Compound; Symmetry; Theory; Remark; Net magnetic moment [μB per formula unit]
monoclinic TiMnSe4; P2/m; vdW-DF; -; 2.77
orthorhombic PbZrO3; Imma; r²SCAN; -; 0.00
MnWO4; C2/c; r2SCAN+U+rVV10; -; 0.00
NaCrSe2; R-3m; r²SCAN; -; 3.0
trigonal Li2ZnMo2N4; P3m1; r²SCAN; -; 0.00
Rb2TaNiSe4; Fddd; r2SCANh; the magnetic order is undecided; 1.00
Zn11InTe8Se4; P1; r2SCAN+rVV10; -; 0.00
NbW3TiC5; P3m1; r²SCAN; -; 0.35
Np3Ir2Ga9; I4/mmm; r²SCAN; -; 0.00
monoclinic K5InSe4; P2_1/m; r2SCAN+rVV10; -; 0.00
rhombohedral Ag2Cr3SbO8; R-3m; PBE+U; -; 0.00
tetragonal RuCoCdAl; P4mm; revPBE; another spin order may be lower; 1.21